HfPt2SSe5 (P3m1); r2SCAN+rVV10; lowest zone-centre optic mode frequency (negative when imaginary) 21.26 cm^-1
CoZn2Ga (Pmmn); r²SCAN; formation energy 0.0 eV/atom
Sc3NiAu2Zn3 (P-62m); r²SCAN; rigidity modulus 30.2 GPa; Young modulus 82.9 GPa; Poisson ratio (ν) 0.37; ρ_calc 8.39 g cm⁻³; K 109 GPa; elastic anisotropy index Aᵁ 2.1
Al11O15N (P1); r2SCAN+rVV10; total magnetic moment per atom 0.0 Bohr magnetons per atom
Ti2CuGa2 (P4/mbm); r²SCAN (remark: metallic, and in good metals electrons carry most of the heat); bulk-to-shear modulus ratio 1.53; longitudinal wave speed cL 6.14 km/s; speed of sound (transverse waves) 3.62 km/s; average elastic wave velocity vm 4.02 km/s; characteristic Debye temperature Θ 482 K; minimal lattice thermal conductivity (k_min) 1.2 W/m-K
BaMgZn2F8 (P-1); r²SCAN; abs(CQ) for Mg 5.25 MHz; highest pure quadrupole resonance frequency of magnesium 1.40 MHz; Vzz at the Zn nucleus 7.75 ×10²¹ V/m²; EFG asymmetry parameter η at the Zn site 0.21; abs(CQ) for Zn 22.9 MHz; highest pure quadrupole resonance frequency of zinc 6.80 MHz
CaSn2F6 (P-1), H interstitial defect; DD-RSH-CAM; (+1/-1) transition level above the valence band 3.63 eV; (+1/-1) transition level below the conduction band 2.03 eV
YScAs (P4/nmm); r²SCAN; total magnetic moment per atom 0.1 Bohr magnetons per atom
AgAu3C4N4S4 (P1); r²SCAN; hole conductivity effective mass (directional harmonic mean) 1.112 mₑ; mixing energy relative to AgCNS and AuCNS in the C2/c structure 1.204 meV per atom
Sc3BSe6 (Cmc2_1); r²SCAN; formation energy -1.4 eV/atom
I41/amd HfSiO4(101) on F-43m AlAs(110); r2SCAN+rVV10 with HSE06 band edges; valence-band offset (HfSiO4 minus AlAs) -2.52 eV; conduction-band offset (HfSiO4 minus AlAs) 2.79 eV
NbFeGe (P-62m); r2SCAN + SOC; Nb orbital moment for magnetization along the c axis 0.002 Bohr magnetons; Fe orbital moment for magnetization along the c axis 0.070 Bohr magnetons
Sc2C (I4_1/amd); PBEsol; formation energy -0.5 eV/atom
amorphous Si0.5B0.45P0.05O1.8; r2SCAN+rVV10 (remark: a learned potential made the glass; the cells have voids); longitudinal sound speed cL 4.76 km/s; shear sound velocity 2.78 km/s
Mn5Co2 (R-3m); r²SCAN; total magnetic moment per atom 0.0 Bohr magnetons per atom
SrYF5 (C2/c), S-on-F substitution, Wyckoff position 4e (0, 0.88, 0.25), at the chemical potential limit most favorable to the defect; r2SCAN with HSE06 band edges (remark: further charges may be stable); defect formation enthalpy with the Fermi energy at midgap 2.81 eV
Sc3VNi12 (P4/mmm); r²SCAN; rigidity modulus 87.3 GPa; Young modulus 225 GPa; Poisson ratio (ν) 0.29; ρ_calc 7.72 g cm⁻³; K 177 GPa; elastic anisotropy index Aᵁ 0.45
KOsH2Br8 (P-1); r2SCAN+rVV10; 4p-projected electron count per Br site in the occupied bands 5.3; mean energy of the filled bromine 4p states measured from the valence band edge -1.93 eV
BaLa7Mg5Nb3O24 (P1); r²SCAN; hole effective mass along [100] 0.97 mₑ; hole mass parallel to the c-axis 20 mₑ
HfTaW2Si2 (Fmm2), (110) surface, 4.4 Å film; r²SCAN; vacuum work function 4.0 eV
Zr2Al3C4 (P63/mmc); r²SCAN; unscreened free-electron (Drude) plasma energy 3.80 eV; smallest principal Drude plasma energy ħω_p 0.71 eV; lowest volume plasmon energy Ep 1.30 eV; interband absorption onset energy 1.42 eV; transparency window width above the plasmon energy 0.13 eV; absorptance averaged over the solar spectrum in the opaque limit 59 %
F-43m BAs(110) on Fd-3m MgAl2O4(110); r2SCAN+rVV10; work of separation 1.49 J/m2; shortest distance across the interface 1.44 angstrom; interface dipole 1.55 eV
chalcopyrite MgSiAs2; r²SCAN (remark: without LO-TO splitting); maximum zone-center phonon frequency (no LO-TO splitting) 393 cm^-1
double perovskite Sr2LaBiO6; r²SCAN; 6p-projected electron count per Bi site in the occupied bands 1.1; mean energy of the filled bismuth 6p states measured from the valence band edge -3.35 eV; 2p-projected electron count per O site in the occupied bands 5.0; mean energy of the filled oxygen 2p states measured from the valence band edge -1.31 eV
MnNiZn4Cd2 (P4/mmm); PBEsol; V/N 15 Å3/atom
CrNi9In2 (P4/mmm); r²SCAN; distance between the nearest chromium and nickel atoms 2.47 angstrom; dNN(Ni–Ni) 2.47 angstrom; distance between the nearest nickel and indium atoms 2.58 angstrom
BaSrMnO4 (I4mm); r2SCAN+U and HSE06; highest electromechanical coupling k² in the thickness-shear mode 0.8 %; largest effective e31 of a substrate-clamped film 0.26 C/m²; maximum piezoelectric energy-harvesting figure of merit (FOM) 0.39 GPa
Ta2Mo4Ga3C3 (C2/c); r²SCAN; Fermi-level density of states g(EF) in the presence of SOC 0.61 per eV per atom
Nb3Re2N4 (P6_3/mmc); r²SCAN; total magnetic moment per atom 0.0 Bohr magnetons per atom
Ge2Si2C (Imm2), (100) biaxial strain, ε = -1.2%; TM; density of states within about 0.2 eV of the Fermi energy 0.079 states/eV per atom
V (Im-3m); r²SCAN; unscreened plasma energy ħω_pl 8.2 eV; RMS Fermi speed 0.46 ×10⁶ m/s; spin-summed density of states at the Fermi energy 1.65 per eV per atom; electron–phonon coupling constant λ 1.75; transport e-ph coupling strength (λtr) 1.65; phonon energy at which the cumulative transport electron-phonon coupling reaches half its total 20 meV; vs experimental value: plasma energy 5.29 eV (from infrared Drude fit, optical), electron–phonon coupling constant 0.6 (bcc)
Sc8PTe3Se3 (R-3m); r²SCAN; optical reflectivity R at 450 nm 25 %; optical reflectivity R at 550 nm 31 %; optical reflectivity R at 633 nm 46 %; optical reflectivity R at 650 nm 48 %